First-principles data

PBE predicts that trigonal NbLiO$_3$ has a volume of the conventional unit cell (hexagonal axes, Z = 6) of 329.2 Å³ and a volume per atom of 10.97 Å³.
MS2 predicts that ZrTaAg in P4/nmm has a volume of the unit cell of 112.9 Å³ and a number of formula units Z of 2.
r²SCAN predicts that MnPtGa4 in R-3m has a unit cell volume (hexagonal axes, 18 atoms) of 311.4 Å³.
r2SCAN+rVV10 predicts that hexagonal Th$_3$La$_2$Si$_3$C in P6$_3$/mcm, No. 193 has a cell volume (Z = 2) of 449.8 Å³.
r²SCAN gives monoclinic InScAl$_2$N$_4$ in P2/m, No. 10 a cell volume of 81.09 Å³ and a number of atoms in the cell of 8.
r2SCAN+rVV10 gives IrTe6Br3 in R-3c a unit cell volume (hexagonal axes, Z = 6) of 1865 Å³.
LDA gives RbKNaSb in P63mc a cell volume of 288.8 Å³ and a number of atoms in the cell of 8.
PET-OMat-S (machine-learned potential) predicts that orthorhombic VTi$_3$O$_8$ in Immm, No. 71 has a unit cell volume of 254.8 Å³ and a number of formula units Z of 2.
r²SCAN predicts that DyRh3C in Pm-3m has a volume of the conventional unit cell of 71.10 Å³, a number of formula units Z of 1 and a volume per atom of 14.22 Å³.
PBE gives trigonal NbTaVC$_3$ in P3m1, No. 156 a unit cell volume of 63.31 Å³ and a number of formula units Z of 1.
r2SCAN+D3(BJ) gives monoclinic SnGeO$_4$ in C2/m, No. 12 a unit cell volume of 313.2 Å³ and a number of formula units Z of 4.
SevenNet-0 (machine-learned potential) gives orthorhombic NiMg$_3$C$_4$ in Immm, No. 71 (remark: doubtful: it relaxed to a cell whose proportions differ from the given one's by over 8%) a unit cell volume (Z = 2) of 169.8 Å³ and a volume per atom of 10.62 Å³.